Calculated properties

Crystal; Symmetry; Functional; Remark; Result
CsCuH2; R-3m; r²SCAN; -; "energy above the hull (EAH) 81 meV atom⁻¹; atomization energy per atom 2.44 eV per atom; ρ 4.50 g cm⁻³"
Cs3GaBr4; Pmn21; r2SCAN+rVV10; -; "energy above the hull (EAH) 107 meV atom⁻¹; atomization energy per atom 3.04 eV per atom; ρ 3.78 g cm⁻³"
Li2NbVOs2Ge2; P-4m2; r²SCAN; -; "energy above the hull (EAH) 0.0 meV atom⁻¹; atomization energy per atom 5.17 eV per atom; ρ 10.36 g cm⁻³; formation energy per atom including spin-orbit coupling -0.379 eV per atom"
K4Sr2SnP4; Cc; r2SCAN+rVV10; -; "energy above the hull (EAH) 0.0 meV atom⁻¹; atomization energy per atom 3.08 eV per atom; ρ 2.86 g cm⁻³; formation energy per atom including spin-orbit coupling -0.781 eV per atom"
TmP5O14; C2/c; r²SCAN; 4f levels left out; "energy above the hull (EAH) 0.0 meV atom⁻¹; ρ 3.60 g cm⁻³"
Bi2SnO5; Pnma; r²SCAN; -; "energy above the hull (EAH) 87 meV atom⁻¹; atomization energy per atom 4.19 eV per atom; ρ 8.37 g cm⁻³; formation energy per atom including spin-orbit coupling -1.316 eV per atom"
K2PbUTe4; P2/m; r2SCAN+rVV10; -; "energy above the hull (EAH) 0.0 meV atom⁻¹; atomization energy per atom 3.67 eV per atom; ρ 5.83 g cm⁻³; formation energy per atom including spin-orbit coupling -1.023 eV per atom"
Li2Sr5Cl12; C2/m; r2SCAN+rVV10; -; "energy above the hull (EAH) 51 meV atom⁻¹; atomization energy per atom 4.22 eV per atom; ρ 2.85 g cm⁻³"